With r2SCAN meta-GGA, we obtain for trigonal NaSn2Sb2 (sodium tin antimonide) (P-3m1, trigonal) a density of 5.26 g/cm³, a cohesive energy of 2.67 eV/atom and a states at Fermi level of 0.27 per eV per atom.
With HSE06 hybrid DFT, we obtain for orthorhombic RhNbO4 (rhodium niobium oxide) (Imma, orthorhombic) a computed least direct gap of 1.91 eV.
Calculations on Na3LaI3Br3 (P21/c) with r2SCAN+rVV10 yield a net moment of 0.0 μB per atom.
Calculations on hexagonal NaPbF3 (sodium lead fluoride) (P63, hexagonal) with r2SCAN meta-GGA yield a static permittivity of 12.